Calculated properties

formula & symmetry & case & theory & remark & result \\
\hline
ZnAgTe$_2$ & No. 122 & +1.5% uniaxial strain along [110] & r2SCAN meta-GGA & - & average volume per atom 29.8 Å^3/atom \\
GaBi & P21/m & - & r2SCAN+rVV10 & - & E$_{exf}$ per unit area 38.8 meV/Å^2; per-atom exfoliation energy 104 meV per atom; Fermi-level DOS of the isolated layer 0.43 per eV per atom; Φ$_{monolayer}$ 4.10 eV; vertical distance between the top and bottom atoms of a layer 6.42 Å \\
Mn$_3$CaO$_5$ & No. 11 & - & r2SCAN+U & - & V$_{zz}$(Ca) 2.78 ×10²¹ V/m²; quadrupole asymmetry parameter for calcium 0.49; Ca quadrupolar coupling magnitude 2.75 MHz; frequency of the uppermost Ca NQR line 0.574 MHz \\
C$_8$H$_7$O$_2$RbTe & No. 14 & - & r2SCAN+rVV10 shifted to the HSE06 gap & - & refractive index n at 16° from [100] (λ = 589 nm) 1.80; n (λ = 589 nm, E at 10° to c) 2.00; refractive index n$_b$ at 589 nm 2.20 \\
BiAgSrBa & No. 216 & - & r2SCAN meta-GGA & doubtful: the gap is so narrow that the bands may be inverted & average electron effective mass 0.14 mₑ \\
CdLiF$_4$ & No. 2 & - & r2SCAN meta-GGA & - & N$_v$ at 300 K 3.4e+20 cm⁻³; separation of the two highest valence bands in the VBM spin channel 0.00 eV; splitting between the highest spin-up and highest spin-down valence states 0.13 eV \\
CuCs$_2$F$_6$ (112) & No. 139 & 2 F termination above Cs$_2$CuF$_2$, from the bulk band edges & HSE06 hybrid DFT & - & VBM depth below vacuum 9.33 eV \\
AuPd$_6$Pt & No. 123 & - & OFR2 & - & calculated VBM–CBM gap 0.00 eV \\
ordered In$_{0.5}$Ga$_{0.5}$N & No. 160 & +1% biaxial strain in the (0001) plane & r2SCAN meta-GGA & - & average volume per atom 13.7 Å^3/atom \\
AlGaNiO$_4$ & No. 74 & at 600 K & r2SCAN+U & - & lattice contribution to the thermal conductivity along a within one grain of size 100 nm 8.8 W m-1 K-1; phonon thermal conductivity in the b direction inside one 100 nm grain 11 W m-1 K-1; lattice contribution to the thermal conductivity along c within one grain of size 100 nm 9.3 W m-1 K-1 \\
HfCe$_3$Rb$_3$S$_8$ & No. 166 & - & r2SCAN+rVV10 & - & saturation magnetization 0.026 T \\
GaNiPd & No. 129 & - & HSE06 hybrid DFT & - & ΔE$_f$ -0.55 eV/atom \\
TlCuTiS3 & P21/m & - & PET-OMAD-S (machine-learned potential) & - & ΔE$_f$ -0.90 eV/atom \\
Sc$_2$Sr$_3$Si$_3$O$_{12}$ & No. 230 & - & r2SCAN meta-GGA & - & V$_{zz}$(Sr) -10.2 ×10²¹ V/m²; quadrupole asymmetry parameter for strontium 0.60; Sr quadrupolar coupling magnitude 75.0 MHz; frequency of the uppermost Sr NQR line 12.1 MHz; V$_{zz}$(Sc) 3.57 ×10²¹ V/m²; quadrupole asymmetry parameter for scandium 0.00 \\
SbAsTe$_3$ & No. 12 & temperature: 600, bands: hse06, carriers: electrons, doping: 19 & perturbation theory (r2SCAN) & - & high-frequency dielectric constant used as input to AMSET 33.8 \\
Au$_2$SiSb & No. 166 & - & r2SCAN meta-GGA & - & plasma energy ħω_p 8.49 eV; Fermi-surface rms average of v$_F$ 12.4 ×10⁵ m/s; figure of merit ρ$_{0λ}$ 8.71 ×10⁻¹⁶ Ω m²; smallest intraband plasma frequency 7.73 eV; highest plasma frequency ω$_p$ in any direction 8.85 eV; electrical resistivity times electron mean free path (ρ·λ) for transport along the best axis 8.11 ×10⁻¹⁶ Ω m² \\
stannite GaZn$_2$CuSe$_4$ (110) & - & Zn$_2$Se$_2$ termination above CuGaSe$_2$, from the bulk band edges & r2SCAN meta-GGA & - & VBM depth below vacuum 5.36 eV \\
Zn$_2$Rh$_4$TiMg & No. 123 & - & r2SCAN meta-GGA & without LO-TO splitting & highest phonon wavenumber at q = 0 (without LO–TO splitting) 325 cm^-1 \\
CuAu2PS4 & P1 & at 300 K & r2SCAN meta-GGA & - & frequency ω at which the normalized cumulative κ$_L$ reaches 50% 20 cm^-1; frequency ω at which the normalized cumulative κ$_L$ reaches 90% 48 cm^-1 \\
Hf$_3$O & No. 167 & - & r2SCAN+rVV10 & - & shear modulus of elasticity 88 GPa; E 223 GPa \\
TiV7O12 & P1 & - & r2SCAN+U & - & elastic constant C$_{24}$ 7.4 GPa; elastic constant C$_{25}$ 5.3 GPa; elastic constant C$_{26}$ -0.3 GPa; elastic constant C$_{34}$ -8.1 GPa; elastic constant C$_{35}$ -3.8 GPa; elastic constant C$_{36}$ -2.8 GPa \\
ordered Sn$_{0.25}$Si$_{0.25}$Ge$_{0.5}$ & No. 26 & Pb$_{\mathrm{Sn}}$ defect (site 1 of 2), 1 in 8 & r2SCAN meta-GGA & - & calculated electronic gap between occupied and empty levels 0.000 eV \\
podlesnoite (BaCa$_2$C$_2$O$_6$F$_2$) & - & S$_{\mathrm{F}}$ defect & r2SCAN with HSE06 band edges & - & free-to-bound emission linewidth at 300 K (electron capture in charge state 0) 0.67 eV \\
Si$_2$Se$_3$ & No. 1 & - & r2SCAN+rVV10 & - & calculated VBM–CBM gap 2.69 eV \\